Crystal  Symmetry  Theory  Remark  Result
BaTeF$_{6}$  C2  PBEsol  -  cell volume (16 atoms) 268.5 Å³; volume per atom 16.78 Å³
Mg4HfSiO8  C2/m  MACE-MPA-0 (machine-learned potential)  -  cell volume (Z = 2) 308.8 Å³; volume per atom 11.03 Å³
Na2MgCl4  Pbam  r2SCAN  -  cell volume (14 atoms) 310.5 Å³
CuSn5  Cmmm  PET-OMat-S (machine-learned potential)  -  cell volume (Z = 2) 301.4 Å³
Mg$_{2}$TiRh$_{4}$Ge  P4/mmm  r2SCAN  -  cell volume 113.3 Å³; number of atoms in the cell 8
BaZrN$_{2}$  P4/nmm  PBEsol  doubtful: two programs disagree under PBEsol  cell volume (8 atoms) 142.9 Å³
K2HfClBr5  I4mm  PET-MAD-S 1.6 (machine-learned potential)  -  cell volume (18 atoms) 579.5 Å³; volume per atom 32.19 Å³
elpasolite CLLC  Fm$\bar{3}$m  r2SCAN+rVV10  -  cell volume 1197 Å³; number of atoms in the cell 40; volume per atom 29.92 Å³
copper zinc silicon sulfide  Pmn2$_{1}$  AM05  -  cell volume 282.4 Å³; number of atoms in the cell 16
ZrCuAuIn  F-43m  r2SCAN  -  cell volume (16 atoms) 287.8 Å³; volume per atom 17.99 Å³
wurtzite mercury sulfide  -  r2SCAN+D3(BJ)  -  cell volume 103.1 Å³; number of atoms in the cell 4
ZrPd$_{2}$Ga  P6$_{3}$/mmc  r2SCAN  -  cell volume 136.6 Å³; number of atoms in the cell 8; volume per atom 17.08 Å³
Hf$_{5}$Co$_{9}$As$_{7}$  Amm2  PBE  -  cell volume (42 atoms) 604.4 Å³
In$_{2}$Al$_{3}$As$_{3}$P$_{2}$  Imm2  r2SCAN  -  cell volume 479.1 Å³; number of formula units Z 2; volume per atom 23.96 Å³
Mg$_{3}$PdAu$_{5}$Zn$_{3}$  Imm2  PBEsol  -  cell volume 381.1 Å³; number of atoms in the cell 24
TiTa  Cmmm  PBEsol  -  cell volume 68.07 Å³; number of formula units Z 2
Ce$_{2}$PdPt$_{5}$Al$_{4}$  Cmmm  r2SCAN  doubtful  cell volume 430.7 Å³; number of formula units Z 2
Rh$_{4}$AuIn$_{3}$  P4/mmm  PBEsol  -  cell volume 127.9 Å³; number of atoms in the cell 8; volume per atom 15.98 Å³
AlBiO4  Cmmm  OFR2  -  cell volume (12 atoms) 135.1 Å³; volume per atom 11.26 Å³
NaCuTa$_{2}$N$_{4}$  P$\bar{3}$m1  r2SCANh  -  cell volume (8 atoms) 96.72 Å³
TlMo6O17  P-3m1  r2SCAN+U  -  cell volume 375.8 Å³; number of formula units Z 1
indium monosulfide  C2/m  SevenNet-0+D3(BJ) (machine-learned potential)  -  cell volume (8 atoms) 185.6 Å³; volume per atom 23.20 Å³
PrLaAl$_{2}$Si$_{2}$  Imm2  PBE  -  cell volume (Z = 2) 269.0 Å³
BaCa$_{3}$Zn$_{4}$Sn$_{4}$  C2/m  PBEsol  -  cell volume 603.8 Å³; number of formula units Z 2